Computed values

According to r²SCAN+rVV10, monoclinic Ce2Cs3NpTe6 (space group C2/m) has an E above hull of 0.0 meV atom⁻¹, an energy of cohesion of 4.18 eV atom⁻¹, a crystallographic density D_x of 5.57 g/cm^3 and an E_form (SOC) of -1.560 eV atom⁻¹.
According to r²SCAN+U, cubic F6MoNaRb2 (space group Fm-3m) has an EFG V_zz (Rb) of 0.00 ×10²¹ V/m², an EFG V_zz (Na) of 0.00 ×10²¹ V/m², an EFG V_zz (Mo) of 0.00 ×10²¹ V/m², an EFG V_zz (F) of 6.90 ×10²¹ V/m² and an asymmetry parameter of the electric field gradient at F of 0.00.
At the r²SCAN+rVV10 level, monoclinic Ba3P3Sn (space group P21/c) (at 600 kelvin) shows a lattice thermal conductivity of 0.47 W/(m K), an isotope-pure lattice thermal conductivity (LTC) of 0.47 W/(m K), a κ_lat (grain size 100 nm) of 0.43 W/(m K), a phonon thermal diffusivity D_ph of 0.36 mm²/s, a constant-volume heat capacity of 1.30 MJ/(m³ K) and a heat-capacity-weighted anharmonic linewidth-to-frequency ratio in percent of 7.4.
At the DFT (r2SCAN) level, monoclinic yttrium oxyorthogermanate (space group C2/c) shows a K_0 of 84 GPa.
At the r²SCAN+rVV10 level, tetragonal BiPb3Pt (space group P42/mnm) shows an EFG V_zz (Bi) of 7.55 ×10²¹ V/m², an abs(C_Q) for Bi of 77.1 MHz and a highest zero-field quadrupole resonance frequency of the Bi nuclei of 12.8 MHz.
At the DFT (r2SCAN) level, Sr3Zn2Si3 (space group Cmcm) shows an average Sr Bader charge of 1.35 e, an average Zn Bader charge of -0.31 e and an average Si Bader charge of -1.14 e.
At the DFT (r2SCAN) level, orthorhombic Co2Ni3 (space group Fdd2) shows a magnetic moment on the cobalt atom of 2.03 Bohr magnetons.
According to DFT (r2SCAN), tetragonal AuCu2La5 (space group I4/mcm) has a gold 5d occupation number per atom of 9.5 and an occupied Au 5d band centre relative to E_F of -4.99 eV.